DFT results

r²SCAN gives Ca2ScNbO6 in P21/c a volume of the conventional unit cell (20 atoms) of 243.6 Å³.
r²SCAN predicts that orthorhombic Sr2Rh2Al in Immm has a volume of the conventional unit cell (10 atoms) of 231.0 Å³ and a volume per atom of 23.10 Å³.
GGA-PBEsol gives orthorhombic zinc tin nitride in Pna2_1 a volume of the conventional unit cell of 214.6 Å³ and a number of atoms in the cell of 16.
r2SCAN+rVV10 gives tetragonal ordered Hg0.8Cd0.2Te in I-4m2 a volume of the conventional unit cell (20 atoms) of 694.4 Å³.
GGA-PBE gives TiNbC2 in P4/mmm a volume of the conventional unit cell of 43.03 Å³ and a number of formula units Z of 1.
r2SCAN+rVV10 gives rhombohedral V4MoSe9S in R3m a volume of the conventional unit cell (hexagonal axes) of 909.9 Å³, a number of atoms in the cell of 45 and a volume per atom of 20.22 Å³.
r²SCAN gives orthorhombic strontium thioaluminate (SrAl2S4) in Cccm a volume of the conventional unit cell of 663.3 Å³ and a number of atoms in the cell of 28.
r2SCAN+rVV10 gives tetragonal CsMnSe2 in I-4m2 a volume of the conventional unit cell (Z = 2) of 238.1 Å³.
r²SCAN predicts that monoclinic Y4GaN5 in C2/m has a volume of the conventional unit cell (20 atoms) of 274.8 Å³.
GGA-PBEsol predicts that hexagonal W2InC in P6_3/mmc has a volume of the conventional unit cell of 115.2 Å³, a number of atoms in the cell of 8 and a volume per atom of 14.39 Å³.
HSE gives tetragonal BaSrW2O8 in I-4m2 a volume of the conventional unit cell of 438.1 Å³ and a number of formula units Z of 2.
PET-OMAD-S (machine-learned potential) gives Sc2GaN3 in P3m1 a volume of the conventional unit cell (Z = 1) of 79.54 Å³ and a volume per atom of 13.26 Å³.